DFT results

1. CePaRb2Se4 (space group P2/m): r²SCAN+rVV10 density of states at the Fermi level with spin-orbit coupling 0.51 per eV per atom